We ran r2SCAN+rVV10 on CsKHg2Sb2 (P-3m1) and found that its colour CIELAB (L*) is 69, its colour CIELAB (a*) is -1, its colour CIELAB (b*) is -4 and its colour CIELAB (C*) is 4.
We ran r²SCAN on hexagonal Hf6BAs2 (P-62m, hexagonal) and found that its colour CIELAB (L*) is 79, its colour CIELAB (a*) is 0.00, its colour CIELAB (b*) is 4 and its colour CIELAB (C*) is 4.
When HfZnAl4 (Cmmm) is calculated with r²SCAN, the colour CIELAB (L*) is 86, the colour CIELAB (a*) is -1, the colour CIELAB (b*) is -1 and the colour CIELAB (C*) is 2.
When orthorhombic CaAu2P4 (Fddd, orthorhombic) is calculated with r²SCAN, the colour CIELAB (L*) is 69, the colour CIELAB (a*) is -1, the colour CIELAB (b*) is 2 and the colour CIELAB (C*) is 2.
When monoclinic La8Ag2Zn (C2/m, monoclinic) is calculated with r²SCAN, the colour CIELAB (L*) is 86, the colour CIELAB (a*) is -1, the colour CIELAB (b*) is 3 and the colour CIELAB (C*) is 3.
We ran r²SCAN on rhombohedral La2Ni3Ir (R-3m, rhombohedral) and found that its colour CIELAB (L*) is 76, its colour CIELAB (a*) is 4, its colour CIELAB (b*) is -3 and its colour CIELAB (C*) is 5.
When tetragonal La2Mo2N5 (P4/mmm, tetragonal) is calculated with r²SCAN, the colour CIELAB (L*) is 70, the colour CIELAB (a*) is -2, the colour CIELAB (b*) is 1 and the colour CIELAB (C*) is 2.
When trigonal Ti6Pb2O (P-3m1, trigonal) is calculated with r²SCAN, the colour CIELAB (L*) is 75, the colour CIELAB (a*) is 2, the colour CIELAB (b*) is 2 and the colour CIELAB (C*) is 3.
When tetragonal ScNbSi (I4/mmm, tetragonal) is calculated with r²SCAN, the colour CIELAB (L*) is 78, the colour CIELAB (a*) is 0.00, the colour CIELAB (b*) is 0.00 and the colour CIELAB (C*) is 0.00.
When ZrVS4 (C2/m) is calculated with r2SCAN+rVV10, the colour CIELAB (L*) is 66, the colour CIELAB (a*) is -3, the colour CIELAB (b*) is 5 and the colour CIELAB (C*) is 6.
We ran r2SCAN+rVV10 on La6SeS5 (C2/m) and found that its colour CIELAB (L*) is 63, its colour CIELAB (a*) is 31, its colour CIELAB (b*) is 16 and its colour CIELAB (C*) is 35.
When orthorhombic Rb2Zn5Sb4 (Cmcm, orthorhombic) is calculated with r2SCAN+rVV10, the colour CIELAB (L*) is 72, the colour CIELAB (a*) is 2, the colour CIELAB (b*) is -6 and the colour CIELAB (C*) is 6.